Within r2SCAN + SOC, Ag2S3 (space group Fdd2) (remark: The undoped crystal's own electrons and holes change the coefficient by 10 μV/K or more up to 10¹⁸ per cm³ at 900 K, and the second set's often at heavier doping and lower temperature too. Those values hang on the gap, and on giving electrons and holes the same relaxation time. r2SCAN usually makes a gap too narrow. HSE06 gives these bands a gap of 1.71 eV) is found to have a thermopower S (undoped, a direction, 600 K) of 209 μV/K, a thermopower S (undoped, a direction, 900 K) of 227 μV/K, an intrinsic c-axis thermopower at 600 K of 241 μV/K and an intrinsic c-axis thermopower at 900 K of 110 μV/K.
In2SiTe (space group I-42d, #122) was studied in HSE06 + SOC, where its S (undoped, 600 K) equals -584 μV/K and its S (undoped, 900 K) equals -394 μV/K.
Within r2SCAN + SOC, intermetallic Sr3Sc2Bi4 (space group C2/m, #12) (remark: The undoped crystal's own electrons and holes change the coefficient by 10 μV/K or more up to 10¹⁸ per cm³ at 300 K, up to 10²⁰ at 600 K and up to 10²⁰ at 900 K, and the second set's often at heavier doping and lower temperature too. Those values hang on the gap, and on giving electrons and holes the same relaxation time. r2SCAN usually makes a gap too narrow) is found to have a S (undoped, 300 K) of 182 μV/K, a S (undoped, 600 K) of 145 μV/K and a S (undoped, 900 K) of 112 μV/K.
Within r2SCAN + SOC, the calcium indium oxide Ca2In2O5 (space group Ima2, #46) is found to have a S (undoped, 900 K) of -355 μV/K.